DFT results

When Sc2Zn2Al (Cmmm) is calculated with DFT (r2SCAN), the density is 4.58 g/cm³, the energy above competing phases is 28 meV/atom, the cohesive energy is 3.35 eV/atom and the states at Fermi level is 0.69 per eV per atom.
We ran r²SCAN+rVV10 on BaGePbS4 (P2_1/m, no. 11) and found that its distance to the next valence band is 0.00 eV.